First-principles data

CaPtTeO6 (space group P312) | r²SCAN | principal EFG component Vzz at the Ca site -1.66 ×10²¹ V/m² | EFG asymmetry (Ca) 0.00 | magnitude of CQ(Ca) 1.64 MHz | maximum calcium nuclear quadrupole resonance (NQR) frequency 0.351 MHz | principal EFG component Vzz at the Te site 7.29 ×10²¹ V/m² | EFG asymmetry (Te) 0.00
monoclinic Al2GaB2P5 (space group Cm, no. 8) | HISS | volume per atom 16.3 Å³/atom